Computed values

When La$_3$Y$_3$Au$_4$Zn$_2$ [I4/mmm] is calculated with DFT (PBEsol), the longitudinal sound speed in the polycrystalline material is 3.400 km s⁻¹, the transverse sound velocity v$_t$ of the polycrystalline aggregate is 1.642 km s⁻¹ and the Debye temperature derived from elastic moduli is 190.7 K.